r2SCAN+rVV10 gives La6C2N in No. 12 a shortest La–N distance of 2.52 Å and a shortest La–C distance of 2.57 Å. PBEsol+DMFT gives AgVO3 in No. 167 a calculated bandgap energy of 0.0 eV. DFT (r2SCAN) predicts that lithiotantite (LiTa3O8) (temperature: 600 K) has a third-order force as a percentage of the second-order force for classical thermal displacements of 20, a four-phonon percentage of the total scattering rate of heat-carrying phonons of 10 and a percentage contribution of tunneling to thermal conductivity of 39. DFT (r2SCAN) gives Ti6Sn2As in No. 189 a reflectivity (450 nm) of 50 %, a reflectivity (550 nm) of 45 %, a reflectivity (633 nm) of 51 % and a reflectivity (650 nm) of 54 %. MACE-MPA-0 (machine-learned potential) gives the neutral point defect V_Ag in AgTaO3 in No. 167 (40-atom cell, chemical potentials of the pure elements) a formation energy E_f of 0.1 eV. DFT (r2SCAN) predicts that CsRbMgPb in No. 11 has a ΔEf of -0.2 eV per atom. DFT (r2SCAN) predicts that the point defect Lu_In in wurtzite InAs in No. 186 (substituted fraction x = 1/18) has a lattice parameter a of 4.322 Å, a c-axis length of 7.091 Å, a mean distance between the dopant and its 4 nearest neighbours of 2.711 Å and a volume change per atom of 0.684 %. DFT (r2SCAN) predicts that YFeNiGe2 in No. 119 has a Curie–Weiss temperature of 44 K. DFT (r2SCAN) gives Sc3PtC in No. 221 a bare conduction-electron plasma energy Ep of 2.73 eV, a lowest plasmon energy of 7.78 eV, an absorptance averaged over the solar spectrum in the opaque limit of 50 %, a T_lum (film thickness 10 nm) of 32 % and an interband ε2 averaged over 800–2500 nm of 26. DFT (r2SCAN) predicts that chalcopyrite ZnGeP2 in No. 122 has a specific heat capacity at 300 K of 0.439 J/g·K. r2SCAN + spin-orbit coupling predicts that p-type conduction in Li2In2SiS6 in No. 9 has a max. power factor/τ (T = 300 K) of 10 ×10¹⁰ W/(m K² s). DFT (r2SCAN) predicts that K2Zn2Si8O19 in No. 5 (temperature: 300 K) has a phonon frequency below which 90% of the heat is carried of 420 cm^-1. DFT (r2SCAN) gives Ti2VGe2 in No. 127 a volume per atom of 15 Å^3/atom. r2SCAN+D4 gives Na2SiSeO6 in No. 146 a frequency of the lowest Γ-point optical mode (negative values denote imaginary frequencies) of 209.5 cm^-1, a mean electronic dielectric constant ε∞ of 3.049, a static refractive index n(0) averaged over directions of 1.746 and a birefringence n∥ − n⊥ relative to the optic axis of -0.202. DFT (r2SCAN) gives the Mössbauer hyperfine parameters of 121Sb in Mg14GaSb in No. 38 a Sb isomer shift relative to InSb of -1.22 mm/s, a Sb quadrupole coupling constant of 1.83 mm/s, a zz component of the Sb electric-field-gradient tensor in its principal axis system of -4.17 ×10²¹ V/m² and an asymmetry parameter η of the Sb EFG tensor of 0.49. GW (G₀W₀@r2SCAN) gives Pb2ScTaO6 in No. 25 (using the Pb2FeTaO6 cell parameters) a calculated bandgap energy of 3.4 eV.